CuMnFeTe3 (P21/m) was studied in r2SCAN+rVV10, where its elastic stiffness constant C46 equals 5.7 GPa.